Simulation summary

At the DFT-PBEsol level, Zn5HgTe6 [#6] shows a unit-cell volume of 347.6 Å³ and a number of formula units Z of 1. At the r2SCAN+rVV10 level, WSnTiO7 [#2] shows a unit-cell volume (Z = 2) of 228.2 Å³ and a volume per atom of 11.41 Å³. According to GFN1-xTB (tight binding), β-HgCu2I4 has a unit-cell volume (Z = 2) of 468.6 Å³ and a volume per atom of 33.47 Å³. At the WC level, Hf2CN [#123] shows a unit-cell volume (Z = 1) of 47.43 Å³ and a volume per atom of 11.86 Å³. At the MACE-MPA-0 (machine-learned potential) level, HgAuS [#12] shows a unit-cell volume (12 atoms) of 317.7 Å³ and a volume per atom of 26.48 Å³. At the SevenNet-l3i5 (machine-learned potential) level, WTa7 [#65] shows a unit-cell volume (Z = 2) of 289.4 Å³ and a volume per atom of 18.09 Å³. At the rev-vdW-DF2 level, Sb2O3 [#14] shows a unit-cell volume of 346.2 Å³, a number of formula units Z of 4 and a volume per atom of 17.31 Å³. According to DFT-r2SCAN, BiFe3Y3 [#176] has a unit-cell volume (14 atoms) of 323.1 Å³. At the r2SCAN+rVV10+SOC level, Si4H8N2S2 [C2/c] shows a unit-cell volume of 881.1 Å³ and a number of atoms in the cell of 64. According to DFT-r2SCAN, Pd3Pb2S2 [Cmcm] has a unit-cell volume (28 atoms) of 593.6 Å³ and a volume per atom of 21.20 Å³. At the rigid-ion Morse (force field) level, Zn3Mg2O5 [#44] shows a unit-cell volume (20 atoms) of 236.8 Å³. According to PET-OMAD-S (machine-learned potential), W3TiN4 [#187] has a unit-cell volume (8 atoms) of 79.08 Å³ and a volume per atom of 9.885 Å³. According to DFT-r2SCAN, Zn2SiO4 [Pbam] has a unit-cell volume of 127.3 Å³ and a number of formula units Z of 2. At the HSE06+D3 level, CuGd2O4 [#139] shows a unit-cell volume of 173.5 Å³ and a number of atoms in the cell of 14. According to r2SCAN+rVV10, Li4CuGa2SbS8 [Pc] has a unit-cell volume of 640.0 Å³ and a number of formula units Z of 2. According to MACE-MPA-0 (machine-learned potential), Nb4TaN5 [#187] has a unit-cell volume (10 atoms) of 109.1 Å³. At the CHGNet 0.3.0 (machine-learned potential) level, GaP [#166] shows a unit-cell volume (hexagonal axes, 12 atoms) of 252.0 Å³. At the DFT-HSE06 level, CdPb4S2Se3 [#166] shows a unit-cell volume (hexagonal axes) of 806.5 Å³ and a number of formula units Z of 3. At the DFT-r2SCAN level, PtPdSi [#119] shows a unit-cell volume (6 atoms) of 92.10 Å³. According to DFT-r2SCAN, InScKCsCl6 [#146] has a unit-cell volume (hexagonal axes) of 960.0 Å³ and a number of atoms in the cell of 30. At the PBEsol+SOC level, AlIr2NbSr [#119] shows a unit-cell volume (Z = 2) of 197.5 Å³. At the PET-MAD-S 1.6 (machine-learned potential) level, chalcopyrite AlCuS2 shows a unit-cell volume of 293.8 Å³, a number of atoms in the cell of 16 and a volume per atom of 18.36 Å³. At the optB88-vdW level, Ti2Sm2O5S2 [#139] shows a unit-cell volume of 339.7 Å³ and a number of atoms in the cell of 22. At the r2SCAN+rVV10 level, CrAlO4H2 [#164] shows a unit-cell volume of 63.76 Å³ and a number of atoms in the cell of 8. According to DFT-PBEsol, B-type Sc2O3 [#12] has a unit-cell volume (Z = 6) of 327.2 Å³. According to MACE-MPA-0 (machine-learned potential), CdAl4As4Se [R3m] has a unit-cell volume (hexagonal axes, 30 atoms) of 732.4 Å³. At the DFT-r2SCAN level, Cu2SiTe2Se [#36] shows a unit-cell volume of 578.9 Å³ and a number of atoms in the cell of 24. At the DFT-PBEsol level, Cu2TlBSe4 [I-4] shows a unit-cell volume (16 atoms) of 329.4 Å³. At the DFT (LDA) level, InB4P5 [#44] shows a unit-cell volume (20 atoms) of 266.3 Å³. According to r2SCAN+rVV10, Hg2Cd2ZnTe5 [C2] has a unit-cell volume of 664.0 Å³ and a number of formula units Z of 2. According to PET-OMat-S (machine-learned potential), In2AuAgNb2 [#38] has a unit-cell volume (Z = 2) of 231.0 Å³. At the MACE-MPA-0 (machine-learned potential) level, La6As2SbBiP2 [#12] shows a unit-cell volume of 747.8 Å³, a number of atoms in the cell of 24 and a volume per atom of 31.16 Å³.